Calculated properties

| Compound | Symmetry | Theory | Occupation n_4p per Br atom | Centroid of the occupied Br 4p PDOS (E_VBM = 0) [eV] |
|---|---|---|---|---|
| Tl2NpBr6 | P-31m | r2SCAN+rVV10 | 5.2 | -2.18 |